Formula, Symmetry, Functional, Result
Sc4AuPSe2, P2/m, DFT-r2SCAN, E above hull 95 meV per atom; atomization energy per atom 5.01 eV/atom; Fermi-level density of states 0.55 per eV per atom; unrenormalized Sommerfeld coefficient γ0 10.32 mJ/(mol K²); crystallographic density Dx 5.77 g/cm3; spin-orbit-corrected formation energy per atom -1.527 eV/atom
La2RuPd, #38, DFT-r2SCAN, E above hull 28 meV per atom; atomization energy per atom 5.08 eV/atom; Fermi-level density of states 0.43 per eV per atom; unrenormalized Sommerfeld coefficient γ0 4.08 mJ/(mol K²); crystallographic density Dx 8.25 g/cm3
Li2AuGe, #216, DFT-r2SCAN, E above hull 0.0 meV per atom; atomization energy per atom 3.11 eV/atom; Fermi-level density of states 0.25 per eV per atom; unrenormalized Sommerfeld coefficient γ0 2.32 mJ/(mol K²); crystallographic density Dx 7.99 g/cm3; spin-orbit-corrected formation energy per atom -0.511 eV/atom
SrAl3, #194, DFT-r2SCAN, E above hull 43 meV per atom; atomization energy per atom 3.37 eV/atom; Fermi-level density of states 0.42 per eV per atom; unrenormalized Sommerfeld coefficient γ0 3.96 mJ/(mol K²); crystallographic density Dx 3.19 g/cm3